compound  symmetry  functional  result
Ta3As2Te2  R-3m  r2SCAN+rVV10  unit cell volume (hexagonal axes, Z = 3) 444.6 Å³
Ag5Sn  R32, no. 155  DFT-LDA  unit cell volume (hexagonal axes) 305.6 Å³; number of atoms in the cell 18; volume per atom 16.98 Å³
Cu2ZnSnS4  I-42m  DFT (r2SCAN)  cell volume V (Z = 2) 317.1 Å³
AgCuAl2Se4  I-42m, no. 121  PET-OMAD-S (machine-learned potential)  unit-cell volume 362.0 Å³; number of atoms in the cell 16
Ca3MgGe6  Pm, no. 6  hybrid DFT (HSE06)  unit cell volume 267.2 Å³; number of formula units Z 1
Sn4S3Se  Cmmm  DFT-LDA  cell volume V (16 atoms) 379.5 Å³
CdZnSe2  R3m  MACE-MPA-0 (machine-learned potential)  cell volume (hexagonal axes) 322.2 Å³; number of formula units Z 3; volume per atom 26.85 Å³
L10 PtPd  P4/mmm  DFT (PBEsol)  unit cell volume (Z = 1) 29.57 Å³
Sb  Pm-3m  DFT (r2SCAN)  unit cell volume (1 atom) 29.61 Å³
K2TiS3  Cmc21, no. 36  DFT (PBE)  unit cell volume (24 atoms) 655.2 Å³
Mo2TaSi3  Amm2, no. 38  rev-vdW-DF2  cell volume V 178.6 Å³; number of atoms in the cell 12
Li4Cd2P2Se  P-3m1, no. 164  r2SCAN+D4  unit cell volume 167.0 Å³; number of atoms in the cell 9
ZrIrCu  Imma, no. 74  DFT (r2SCAN)  unit cell volume 188.2 Å³; number of formula units Z 4; volume per atom 15.68 Å³
CaCo2Ge2  I4/mmm, no. 139  DFT (PBE)  unit cell volume (Z = 2) 164.1 Å³; volume per atom 16.41 Å³
MgO  -  DFT-LDA  unit cell volume (Z = 4) 72.01 Å³
Na2Y2(PO4)2(SO4)  Cc, no. 9  DFT (r2SCAN)  unit cell volume (76 atoms) 1108 Å³